Calculated properties

Formula	Space group	Theory	Bulk modulus [GPa]	observed
RbPrTe4	No. 125	r2SCAN+rVV10	29	-
KZnAs	P63/mmc	r2SCAN	36	-
zinc aluminate spinel	No. 227	r2SCAN, Reuss's bound at 300 K	205	bulk modulus = 201.7 GPa
Sc5N4	No. 166	r2SCAN+rVV10	157	-
CsCl-type HoMg	-	r2SCAN	45	-
CdAlGeN3	No. 4	PBEsol	175	-
In4AlN3As2	No. 8	PET-OMAD-S (machine-learned potential)	95	-
Hf2Al	No. 140	r2SCAN	116	-
Na3LaY2Se6	No. 12	r2SCAN+rVV10	42	-
Rb2LiHgF6	No. 225	SevenNet-0 (machine-learned potential)	33	-
Bi2MnGeS6	No. 146	r2SCAN	54	-
SrPdTl	P-62m	HSE06	50	-
Sc8C2O	No. 12	r2SCAN	88	-
HfTa3N4	No. 47	PBEsol	342	-
RbLiHgTe2	No. 119	LDA	26	-
Li4P4O8N4H4·4H2O	P-1	r2SCAN	36	-